Computed values

At the r²SCAN+D3(BJ) level, Hf6In2N (P-3m1) shows a cell volume (Z = 1) of 173.2 Å³.

At the SOGGA level, tetragonal SmLa2O4Cl (#123) shows a unit cell volume (8 atoms) of 143.2 Å³.

According to PBE, cubic TlO4Cl (#216) has a unit cell volume (Z = 4) of 471.7 Å³.

According to PBEsol, tetragonal NaScTe2 (#140) has a unit cell volume (Z = 4) of 476.4 Å³.

According to r²SCAN-L, MgNbCo2 (P4/mmm) has a unit cell volume of 57.39 Å³ and a number of formula units Z of 1.

According to PBEsol+D3(BJ), rhombohedral PbCd5Te5S (#146) has a unit cell volume (hexagonal axes, Z = 3) of 1181 Å³.

At the SevenNet-0 (machine-learned potential) level, CaBi2S2O2 (Cm) shows a unit cell volume of 355.6 Å³ and a number of atoms in the cell of 14.

At the HSE06 level, monoclinic Zr2Pt2S2Te5Se (#8) shows a cell volume (24 atoms) of 650.1 Å³.

At the PBEsol level, monoclinic Hf2SnPbO8 (#5) shows a volume of the conventional unit cell of 278.4 Å³ and a number of atoms in the cell of 24.

According to vdW-DF-cx, triclinic WOF4 (#2) has a volume of the unit cell (24 atoms) of 378.7 Å³.

At the vdW-DF3-opt1 level, tetragonal GaAl4As4Sb (#119) shows a unit cell volume (20 atoms) of 483.5 Å³ and a volume per atom of 24.18 Å³.

According to PBEsol, hexagonal BaHOCl (#186) has a unit cell volume (Z = 2) of 169.2 Å³.

According to BEEF-vdW, Pd2Au2Al (I4/mmm) has a cell volume (10 atoms) of 164.3 Å³.

According to PBEsol, rhombohedral KDyTe2 (#166) has a cell volume V (hexagonal axes) of 413.0 Å³ and a number of atoms in the cell of 12.

At the PBEsol level, trigonal Zr6CN2 (#162) shows a conventional cell volume (9 atoms) of 145.8 Å³.

At the r²SCAN level, tetragonal Zr4NiAg (#97) shows a unit cell volume (Z = 2) of 237.2 Å³.

At the PBEsol level, tetragonal EuCaTi2O6 (#123) shows a cell volume of 115.2 Å³ and a number of formula units Z of 1.

At the HSE06+D3(BJ) level, monoclinic InAl2Te3 (#12) shows a unit-cell volume of 735.6 Å³ and a number of formula units Z of 4.

According to r²SCAN, Fr2Rb4IBr5 (C2/m) has a cell volume of 1113 Å³ and a number of formula units Z of 2.

According to PBE+D3(BJ), trigonal Re2SSe3 (#156) has a cell volume V of 110.4 Å³ and a number of formula units Z of 1.

At the PBE level, rhombohedral Rb3LuCl6 (#167) shows a volume of the unit cell (hexagonal axes) of 2174 Å³ and a number of formula units Z of 6.

According to LDA, tetragonal Cu2GaScTe4 (#82) has a cell volume V (16 atoms) of 435.3 Å³.

At the PBEsol level, tetragonal CaPtAuAl2 (#129) shows a conventional cell volume of 191.5 Å³, a number of atoms in the cell of 10 and a volume per atom of 19.15 Å³.

According to HSE06, orthorhombic CsCuHgSiS4 (#24) has a volume of the conventional unit cell of 1004 Å³ and a number of formula units Z of 4.